formula & space group & system & method & result \\
\hline
matlockite-type BaClF & - & n-type carriers & r²SCAN+SOC & maximum S²σ/τ at 300 K 3.4 ×10¹⁰ W/(m K² s); maximum S²σ/τ at 600 K 9.4 ×10¹⁰ W/(m K² s); maximum S²σ/τ at 900 K 17 ×10¹⁰ W/(m K² s) \\
CdCa$_{2}$P$_{2}$ & No. 36 & n-type carriers & HSE06+SOC & maximum S²σ/τ at 300 K 11 ×10¹⁰ W/(m K² s); maximum S²σ/τ at 600 K 29 ×10¹⁰ W/(m K² s); maximum S²σ/τ at 900 K 48 ×10¹⁰ W/(m K² s) \\
BaLiBS$_{3}$ & No. 14 & hole-type charge carriers & HSE06+SOC & maximum S²σ/τ at 300 K 6.8 ×10¹⁰ W/(m K² s); maximum S²σ/τ at 600 K 16 ×10¹⁰ W/(m K² s); maximum S²σ/τ at 900 K 22 ×10¹⁰ W/(m K² s) \\
LaTa7O19 & P-6c2 & electrons & HSE06+SOC & maximum S²σ/τ at 300 K 7.5 ×10¹⁰ W/(m K² s); maximum S²σ/τ at 600 K 11 ×10¹⁰ W/(m K² s); maximum S²σ/τ at 900 K 14 ×10¹⁰ W/(m K² s) \\
BaC$_{2}$S$_{2}$O$_{6}$F$_{6}$ & No. 15 & n-type carriers & HSE06+SOC & maximum S²σ/τ at 300 K 9.7 ×10¹⁰ W/(m K² s); maximum S²σ/τ at 600 K 18 ×10¹⁰ W/(m K² s); maximum S²σ/τ at 900 K 22 ×10¹⁰ W/(m K² s) \\
In$_{2}$CaAs$_{2}$ & No. 166 & hole-type charge carriers & HSE06+SOC & maximum S²σ/τ at 300 K 3.5 ×10¹⁰ W/(m K² s); maximum S²σ/τ at 600 K 8.7 ×10¹⁰ W/(m K² s); maximum S²σ/τ at 900 K 15 ×10¹⁰ W/(m K² s) \\
TaGaO$_{4}$ & No. 65 & n-type carriers & HSE06+SOC & maximum power factor divided by relaxation time at 600 K with a Seebeck coefficient magnitude of at least 100 μV/K 12 ×10¹⁰ W/(m K² s) \\
AlGaMgTe$_{4}$ & No. 82 & hole-type charge carriers & HSE06+SOC & maximum S²σ/τ at 300 K 7.9 ×10¹⁰ W/(m K² s); maximum S²σ/τ at 600 K 23 ×10¹⁰ W/(m K² s); maximum S²σ/τ at 900 K 36 ×10¹⁰ W/(m K² s) \\